First-principles data

FeV(PO4)2 in P2_1/m, no. 11 by r2SCAN+U => bulk modulus B_0 64 GPa
Ag2CdSiTe4 in I-42m, (001) surface by r2SCAN+rVV10 (remark: may be polar) => surface energy σ 0.86 J/m²